Calculated properties

r2SCAN+U shifted to the HSE06 gap predicts that Rb2KNiF6 (I4/mmm, no. 139) has a refractive index at 589 nm (across c) of 1.51 and a refractive index at 589 nm (along c) of 1.55. r2SCAN+rVV10 shifted to the HSE06 gap gives PtS6Cl2 (P-1) a refractive index at 589 nm (at 5° from a) of 2.15, a refractive index at 589 nm (at 31° from c) of 2.59 and a refractive index at 589 nm (at 54° from b) of 2.82. r2SCAN shifted to the HSE06 gap gives Ag2HgOCl2 (Cmc21, no. 36) a refractive index at 589 nm (along a) of 2.06, a refractive index at 589 nm (along b) of 2.23 and a refractive index at 589 nm (along c) of 2.17. r2SCAN+rVV10 shifted to the HSE06 gap gives C6H4Cl3N (P21) a refractive index at 589 nm (along b) of 1.66, a refractive index at 589 nm (at 5° from a) of 2.00 and a refractive index at 589 nm (nearly perpendicular to the ab plane) of 2.02. r2SCAN shifted to the HSE06 gap gives Li3Ce2TiSe6 (C2/m, no. 12) a refractive index at 589 nm (at 32° from c) of 2.36, a refractive index at 589 nm (along b) of 2.51 and a refractive index at 589 nm (at 43° from a) of 2.54. r2SCAN shifted to the HSE06 gap gives RaFeN3 (Cmcm, no. 63) a refractive index at 589 nm (along a) of 4.53, a refractive index at 589 nm (along b) of 3.01 and a refractive index at 589 nm (along c) of 3.35. r2SCAN+rVV10 shifted to the HSE06 gap predicts that NaAg2AsCl6 (R3, no. 146) has a refractive index at 589 nm (across c) of 2.13 and a refractive index at 589 nm (along c) of 2.07. r2SCAN shifted to the HSE06 gap gives GdBiO2S (P3m1, no. 156) a refractive index at 589 nm (across c) of 2.68 and a refractive index at 589 nm (along c) of 2.75. r2SCAN+rVV10 shifted to the HSE06 gap predicts that C15H13N3O5 (P-1, no. 2) has a refractive index at 589 nm (at 51° from c) of 1.54, a refractive index at 589 nm (at 28° from a) of 2.28 and a refractive index at 589 nm (at 43° from c) of 2.45. r2SCAN shifted to the HSE06 gap gives Th2N3H (P3m1, no. 156) a refractive index at 589 nm (across c) of 2.75 and a refractive index at 589 nm (along c) of 2.73. r2SCAN shifted to the HSE06 gap predicts that MnSiPO (Pmc21, no. 26) has a refractive index at 589 nm (along a) of 2.12, a refractive index at 589 nm (along b) of 2.78 and a refractive index at 589 nm (along c) of 1.64. r2SCAN shifted to the HSE06 gap + SOC predicts that TlSrI3 (Cmcm, no. 63) has a refractive index at 589 nm (along a) of 2.24, a refractive index at 589 nm (along b) of 2.19 and a refractive index at 589 nm (along c) of 2.17.